Computed values

r²SCAN+rVV10 run on AgSbTe2 (R-3m), 121Sb Mössbauer spectrum finished: isomer shift against InSb (Sb) = -5.98 mm/s, quadrupole coupling (Sb) = 0.07 mm/s, field gradient Vzz (Sb) = -0.152 ×10²¹ V/m², field gradient's asymmetry (Sb) = 0.00
r²SCAN run on NiMn2Sb6 (P-31m), 121Sb Mössbauer spectrum finished: isomer shift against InSb (Sb) = -0.95 mm/s, quadrupole coupling (Sb) = -6.97 mm/s, field gradient Vzz (Sb) = 15.9 ×10²¹ V/m², field gradient's asymmetry (Sb) = 0.31
r²SCAN+rVV10 run on AuSrSbTe3 (P21/m), 121Sb Mössbauer spectrum finished: isomer shift against InSb (Sb) = -7.05 mm/s, quadrupole coupling (Sb) = 2.73 mm/s, field gradient Vzz (Sb) = -6.24 ×10²¹ V/m², field gradient's asymmetry (Sb) = 0.12
r²SCAN+rVV10 run on Tl3YSb2Se6 (C2/m), 121Sb Mössbauer spectrum finished: isomer shift against InSb (Sb) = -7.85 mm/s, quadrupole coupling (Sb) = 0.76 mm/s, field gradient Vzz (Sb) = -1.73 ×10²¹ V/m², field gradient's asymmetry (Sb) = 0.09
r²SCAN run on Nd3SbO7 (Cmcm), 121Sb Mössbauer spectrum finished: isomer shift against InSb (Sb) = 7.84 mm/s, quadrupole coupling (Sb) = -6.29 mm/s, field gradient Vzz (Sb) = 14.3 ×10²¹ V/m², field gradient's asymmetry (Sb) = 0.29
r²SCAN run on Au3Ag2Sb (Cmmm), 121Sb Mössbauer spectrum finished: isomer shift against InSb (Sb) = -2.52 mm/s, quadrupole coupling (Sb) = 2.59 mm/s, field gradient Vzz (Sb) = -5.90 ×10²¹ V/m², field gradient's asymmetry (Sb) = 0.08
r²SCAN run on Au5Sb (P-62m), 121Sb Mössbauer spectrum finished: isomer shift against InSb (Sb) = -3.84 mm/s, quadrupole coupling (Sb) = 2.24 mm/s, field gradient Vzz (Sb) = -5.11 ×10²¹ V/m², field gradient's asymmetry (Sb) = 0.00
r²SCAN run on PtPrSb (P63mc), 121Sb Mössbauer spectrum finished: isomer shift against InSb (Sb) = 2.02 mm/s, quadrupole coupling (Sb) = 3.23 mm/s, field gradient Vzz (Sb) = -7.36 ×10²¹ V/m², field gradient's asymmetry (Sb) = 0.00
r²SCAN run on FeSbF4 (C2/m), 121Sb Mössbauer spectrum finished: isomer shift against InSb (Sb) = -6.43 mm/s, quadrupole coupling (Sb) = 21.81 mm/s, field gradient Vzz (Sb) = -49.7 ×10²¹ V/m², field gradient's asymmetry (Sb) = 0.46
r²SCAN+rVV10 run on SrBa3Sb3 (P213), 121Sb Mössbauer spectrum finished: isomer shift against InSb (Sb) = 0.79 mm/s, quadrupole coupling (Sb) = -1.85 mm/s, field gradient Vzz (Sb) = 4.22 ×10²¹ V/m², field gradient's asymmetry (Sb) = 0.29
r²SCAN run on LuCa2SbO6 (R-3), 121Sb Mössbauer spectrum finished: isomer shift against InSb (Sb) = 8.49 mm/s, quadrupole coupling (Sb) = 0.51 mm/s, field gradient Vzz (Sb) = -1.16 ×10²¹ V/m², field gradient's asymmetry (Sb) = 0.00
r²SCAN+rVV10 run on Sr2Ge2Sb (P4/mbm), 121Sb Mössbauer spectrum finished: isomer shift against InSb (Sb) = -2.19 mm/s, quadrupole coupling (Sb) = 16.11 mm/s, field gradient Vzz (Sb) = -36.7 ×10²¹ V/m², field gradient's asymmetry (Sb) = 0.00
r²SCAN run on Li4Mn3SbP4O16 (P1), 121Sb Mössbauer spectrum finished: isomer shift against InSb (Sb) = -6.95 mm/s, quadrupole coupling (Sb) = 25.43 mm/s, field gradient Vzz (Sb) = -58.0 ×10²¹ V/m², field gradient's asymmetry (Sb) = 0.51
r²SCAN run on MnPt7Sb2 (I4/mmm), 121Sb Mössbauer spectrum finished: isomer shift against InSb (Sb) = 2.17 mm/s, quadrupole coupling (Sb) = 1.58 mm/s, field gradient Vzz (Sb) = -3.60 ×10²¹ V/m², field gradient's asymmetry (Sb) = 0.00
r²SCAN+rVV10 run on SbSe (Imm2), 121Sb Mössbauer spectrum finished: isomer shift against InSb (Sb) = -4.54 mm/s, quadrupole coupling (Sb) = 10.83 mm/s, field gradient Vzz (Sb) = -24.7 ×10²¹ V/m², field gradient's asymmetry (Sb) = 0.36
r²SCAN run on AuAg2SbS4 (Pmn21), 121Sb Mössbauer spectrum finished: isomer shift against InSb (Sb) = 1.08 mm/s, quadrupole coupling (Sb) = 3.80 mm/s, field gradient Vzz (Sb) = -8.66 ×10²¹ V/m², field gradient's asymmetry (Sb) = 0.78
r²SCAN run on Rh4Sb (I4/m), 121Sb Mössbauer spectrum finished: isomer shift against InSb (Sb) = 3.32 mm/s, quadrupole coupling (Sb) = -2.21 mm/s, field gradient Vzz (Sb) = 5.03 ×10²¹ V/m², field gradient's asymmetry (Sb) = 0.00
r²SCAN run on YPd14Sb (P4/mmm), 121Sb Mössbauer spectrum finished: isomer shift against InSb (Sb) = 1.73 mm/s, quadrupole coupling (Sb) = 1.27 mm/s, field gradient Vzz (Sb) = -2.91 ×10²¹ V/m², field gradient's asymmetry (Sb) = 0.00
r²SCAN run on Fe2Cu10Sb4S13 (I-42m), 121Sb Mössbauer spectrum finished: isomer shift against InSb (Sb) = -3.42 mm/s, quadrupole coupling (Sb) = 10.45 mm/s, field gradient Vzz (Sb) = -23.8 ×10²¹ V/m², field gradient's asymmetry (Sb) = 0.35
r²SCAN+rVV10 run on K3AlSb2 (Ibam), 121Sb Mössbauer spectrum finished: isomer shift against InSb (Sb) = 0.94 mm/s, quadrupole coupling (Sb) = 7.45 mm/s, field gradient Vzz (Sb) = -17.0 ×10²¹ V/m², field gradient's asymmetry (Sb) = 0.26
r²SCAN+rVV10 run on Sr3Ba2Sb3 (P63/mcm), 121Sb Mössbauer spectrum finished: isomer shift against InSb (Sb) = 1.16 mm/s, quadrupole coupling (Sb) = 2.66 mm/s, field gradient Vzz (Sb) = 6.07 ×10²¹ V/m², field gradient's asymmetry (Sb) = 0.99
r²SCAN+rVV10 run on La5SnSb4 (I4/m), 121Sb Mössbauer spectrum finished: isomer shift against InSb (Sb) = 0.93 mm/s, quadrupole coupling (Sb) = -0.33 mm/s, field gradient Vzz (Sb) = 0.75 ×10²¹ V/m², field gradient's asymmetry (Sb) = 0.02
r²SCAN run on Ga4BaSb2O12 (I4/m), 121Sb Mössbauer spectrum finished: isomer shift against InSb (Sb) = 8.03 mm/s, quadrupole coupling (Sb) = -2.14 mm/s, field gradient Vzz (Sb) = 4.87 ×10²¹ V/m², field gradient's asymmetry (Sb) = 0.12
r²SCAN run on CoSbS (P213), 121Sb Mössbauer spectrum finished: isomer shift against InSb (Sb) = -0.96 mm/s, quadrupole coupling (Sb) = -18.10 mm/s, field gradient Vzz (Sb) = 41.3 ×10²¹ V/m², field gradient's asymmetry (Sb) = 0.00